Computed values

When C14H9ClN2 (space group P21) is calculated with r²SCAN+rVV10, the electron band mass is 12.00 m_e. We ran LDA on a freestanding sheet of ZnAs2F12 (space group P-1) (1-layer-thick film) and found that its electron band mass is 0.80 m_e.